First-principles data

With GGA-PBEsol, we obtain for Ge2Ni2U (space group I4/mmm) a magnetic moment per atom of 0.00 μB per atom.
With r2SCAN+rVV10, we obtain for Tl2Pt3Se4 (space group Cmmm) a ρ_calc of 10.60 g/cm^3, a crystal binding energy relative to isolated atoms of 4.16 eV per atom and a total DOS at the Fermi energy of 0.04 per eV per atom.
With r2SCAN+U+rVV10, we obtain for Cs2F6KMn (space group I4/mmm) (remark: the magnetic order is undecided) a highest magnetic moment on any atom of 3.30 Bohr magnetons, a spontaneous magnetization of 0.26 T and a magnetic energy difference ΔE = E_other − EFM (lowest-energy other order) of 0.0 meV per magnetic atom.
Calculations on NSTa (space group P63mc) with r2SCAN+rVV10 yield a volume of 16.1 A^3/atom.
Calculations on CFO3Tl3 (space group P63/m) with r²SCAN yield an E_form of -1.39 eV per atom.
With r²SCAN, we obtain for B3ScW (space group Cmcm) a magnetic moment per atom of 0.00 μB per atom.
Calculations on B4C4SrTh (space group P4/m) (spin-unpolarized) with r²SCAN yield an E_form of -0.42 eV per atom.
With PBEsol+DMFT at 300 K with a fixed double counting, we obtain for KMgFe4As4 (space group P4/mmm) (double counting: fixed, kelvin: 300) a minimum of the magnetic-ion character at the VBM and at the CBM (DMFT, 0 if gapless or if the gap is set by a wide band) of 0.0 %.